First-principles data

NbW₂Mo (space group F4̄3m) was studied in r²SCAN (remark: metallic, and in good metals electrons carry most of the heat), where its electronic thermal conductivity from the Wiedemann–Franz law at 300 K equals 140 W m⁻¹ K⁻¹, its bulk modulus divided by modulus of rigidity equals 2.26, its longitudinal elastic wave velocity (v_l) equals 5.52 km s⁻¹, its speed of sound (transverse waves) equals 2.91 km s⁻¹, its average speed of sound equals 3.26 km s⁻¹, its Debye temperature θ_D equals 383 K and its lower limit of lattice thermal conductivity equals 0.98 W m⁻¹ K⁻¹. Electron transport in NaNdS₂ (space group R3̄m) was studied in HSE, where its Seebeck coefficient S at T = 900 K and doping concentration 1e+18 cm⁻³ equals -672 μV/K, its Seebeck coefficient S at T = 900 K and doping concentration 1e+19 cm⁻³ equals -474 μV/K, its Seebeck coefficient S at T = 900 K and doping concentration 1e+20 cm⁻³ equals -279 μV/K and its Seebeck coefficient S at T = 900 K and doping concentration 1e+21 cm⁻³ equals -113 μV/K. Within the RPA on the bulk modulus (on r2SCAN's orbitals), Re₂Si (space group Pnma) is found to have a RPA bulk modulus of 314 GPa. Within r²SCAN, Ag₂PO₄ (space group P1̄) is found to have a C24 of -2.7 GPa, a C25 of 3.0 GPa, a C26 of -9.9 GPa, a C34 of 2.0 GPa, a C35 of 19.5 GPa and a C36 of -6.4 GPa. Within r²SCAN, LiTa₅O₁₃ (space group Pc) is found to have a magnetic moment per atom of 0.00 Bohr magnetons per atom. Holes in Ga3AlP4 (space group P-43m) was studied in r2SCAN + SOC, where its Seebeck coefficient S at T = 900 K and doping concentration 1e+18 cm⁻³ equals 696 μV/K, its Seebeck coefficient S at T = 900 K and doping concentration 1e+19 cm⁻³ equals 498 μV/K, its Seebeck coefficient S at T = 900 K and doping concentration 1e+20 cm⁻³ equals 303 μV/K and its Seebeck coefficient S at T = 900 K and doping concentration 1e+21 cm⁻³ equals 127 μV/K. Cu₂CdSiSe₃S (space group Pmn2₁) was studied in r2SCAN+rVV10, where its mass per unit volume equals 5.24 g/cc, its energy relative to competing phases equals 3 meV per atom and its E_coh per atom equals 3.70 eV atom⁻¹. Mg₃TiPt₄ (space group P4/mmm) was studied in r²SCAN, where its magnetic moment on the titanium atom equals 0.54 μB. Within HSE06+D3, ditellurium iodide (space group C2/m) is found to have a unit cell dimension a of 14.87 Å, a unit-cell parameter b of 4.131 Å, a c of 8.584 Å, a mass per unit volume of 5.361 g/cc, a mean nearest-neighbour distance of 2.924 Å and a β (conventional cell) of 116.1 deg. In the lab, Te2I (orthorhombic, Pnma) shows a density of 5.88 g/cm³. Within r2SCAN+rVV10, MnRhSe₂ (space group Pmm2) (at a temperature of 300 K) is found to have a frequency at which the normalised accumulated lattice thermal conductivity for 100 nm crystallites reaches 50% of 39 cm-1 and a frequency at which the normalised accumulated lattice thermal conductivity for 100 nm crystallites reaches 90% of 85 cm-1. Ba₂PtAu₃In₄ (space group P4̄m2) was studied in r²SCAN, where its EFG V_zz (Ba) equals 0.40 ×10²¹ V/m², its Ba quadrupolar asymmetry parameter η_Q equals 0.89, its magnitude of the Ba quadrupole coupling constant equals 2.27 MHz and its highest-frequency Ba NQR line equals 1.28 MHz. Ge₀.₃₃Te₀.₀₈Se₀.₅₉ glass was studied in r2SCAN+rVV10 (remark: a learned potential made the glass; this method failed its lab check; its conductivities tend to be low), where its κ_AF at 300 K equals 0.146 W m⁻¹ K⁻¹ and its thermal diffusivity at 300 K equals 0.116 mm²/s. Within r²SCAN, the (211) surface of FeB-type HfSi (space group Pnma) is found to have a vacuum work function of 3.84 eV. Within r2SCAN shifted to the HSE06 gap, hexacelsian (barium aluminosilicate) (space group P3̄) is found to have a long-wavelength refractive index of 1.56, a high-frequency dielectric constant of 2.43, a refractive index at a wavelength of 589 nm of 1.57, a double refraction at long wavelengths of 0.007, a Δn(589 nm) of 0.007 and an Abbe number V_d of 74. Measurements on BaAl2Si2O8 (celsian, C2/c) find a refractive index of 1.59 (at 589 nm, mean over optical directions) and a size of the birefringence of 0.01 (at 589 nm). Electron transport in TlC₆OF₅ (space group P1̄) was studied in r2SCAN + SOC, where its Seebeck coefficient S at T = 300 K and doping concentration 1e+18 cm⁻³ equals -452 μV/K, its Seebeck coefficient S at T = 300 K and doping concentration 1e+19 cm⁻³ equals -258 μV/K, its Seebeck coefficient S at T = 300 K and doping concentration 1e+20 cm⁻³ equals -96 μV/K and its Seebeck coefficient S at T = 300 K and doping concentration 1e+21 cm⁻³ equals -20 μV/K. PbSi₄C₄Sn (space group Cm) was studied in vdW-DF3-opt1 (remark: doubtful: it includes the strain energy of another functional's geometry), where its formation energy per atom equals 0.43 eV atom⁻¹. TiGeSe₄ (space group Cmc2₁) was studied in r2SCAN and r2SCAN+rVV10, where its static k value equals 14.2. Within r²SCAN, CaSc4Ag5 (space group P4/mmm) is found to have a R at λ = 450 nm of 38 %, a R at λ = 550 nm of 38 %, a R at λ = 633 nm of 48 % and a R at λ = 650 nm of 51 %. Sc₂MgC (space group P6₃/mmc) was studied in r²SCAN, where its formation energy per atom equals -0.44 eV atom⁻¹. orthorhombic NiGe(011) deposited on rock-salt TbAs(100) was studied in r2SCAN+rVV10, where its ideal work of separation (W_sep) equals 1.30 J/m², its shortest distance across the interface equals 2.43 Å and its Φ(NiGe) − Φ(TbAs) equals 0.86 eV. Within r2SCAN+rVV10 shifted to the HSE06 gap, K3InNp2S6 (space group C2/m) is found to have a theoretical absorption edge offset above E_g of 0.22 eV, an optical absorption edge at 10 μm⁻¹ (direct transitions only) of 1.32 eV and a limiting efficiency of a 0.5-micrometre-thick solar cell based on the direct absorption spectrum of 24.8 %. NaSr₃FeO₆ (space group R3̄c) was studied in r2SCAN+U, where its hole effective mass m_h* in the (001) plane equals 3.9 mₑ and its m*_h,∥c equals 3.1 mₑ. Hf₂MnRh (space group P4/mmm) (uniaxial strain ε = +1.6% along [110]) was studied in r²SCAN, where its min. optical phonon freq. at Γ (imag. as negative) equals 80.20 cm-1. Within r2SCAN+rVV10, GaTiAsO₆ (space group Pnc2) is found to have a formation energy per atom of -2.24 eV atom⁻¹.